Task: estimate the hybrid DFT (HSE06) result for La3MnPO3Te (P4/nmm, tetragonal).
Answer: cell volume 371.5 Å³, number of formula units Z 2 and volume per atom 20.64 Å³